Simulation summary

Li3RhO4 in I4/mmm
functional: vdW-DF2
density of states within about 0.2 eV of the Fermi energy: 0.540 states/eV per atom
near-E_F spin polarization: 80.44 %
largest single-site spin moment (m_max): 0.987 μB

YMgInSe3 in Cmcm
functional: r²SCAN+rVV10 shifted to the HSE06 gap
calculated absorption onset relative to the band gap: 0.51 eV
photon energy at which the direct absorption coefficient reaches 10 μm⁻¹: 3.20 eV
α_direct at λ = 589 nm: 0.00 per μm
ideal PCE at 0.5 μm absorber thickness (direct transitions only): 9.2 %

L11 PtAg in R-3m
functional: DFT (r2SCAN)
B_0: 181 GPa

Bi14Mo5O36 in C2
functional: DFT (r2SCAN)
powder SHG coefficient: 1.21 pm/V
d_max for E(2ω) ∥ E(ω): 2.14 pm/V
Miller's ratio: 0.015 pm/V